Simulation summary

According to PBEsol on HSE06 bands+SOC, positive charge carriers (holes) in tetragonal platinum(II) sulfide (remark: Along at least one direction, the mobility isn't converged) has a drift mobility at 300 K (a) of 440 cm²/(V s) and a drift mobility at 300 K (c) of 300 cm²/(V s).
According to PBEsol on HSE06 bands+SOC, positive charge carriers (holes) in o-hafnium oxide (Pca21) has a drift mobility at 300 K of 8.6 cm²/(V s), a weighted mobility at 300 K of 35 cm²/(V s), a diffusion coefficient at 300 K of 0.22 cm²/s, a momentum relaxation time at 300 K of 9.9 fs, an acoustic branches share of resistance to nearest 5 percent of 15 and a conductivity mass at 300 K of 2.0 m_e.
According to PBEsol on HSE06 bands, CB electrons in CuAu-ordered Ga2AsP has a drift mobility at 300 K of 490 cm²/(V s), a weighted mobility at 300 K of 110 cm²/(V s), a diffusion coefficient at 300 K of 13 cm²/s, a momentum relaxation time at 300 K of 100 fs, an acoustic branches share of resistance to nearest 5 percent of 20 and a conductivity mass at 300 K of 0.36 m_e.
According to PBEsol on HSE06 bands+SOC, CB electrons in tetragonal cadmium silicon phosphide (CdSiP2) (I-42d) has a drift mobility at 300 K of 520 cm²/(V s), a weighted mobility at 300 K of 110 cm²/(V s), a diffusion coefficient at 300 K of 13 cm²/s, a momentum relaxation time at 300 K of 100 fs, an acoustic branches share of resistance to nearest 5 percent of 20 and a conductivity mass at 300 K of 0.36 m_e.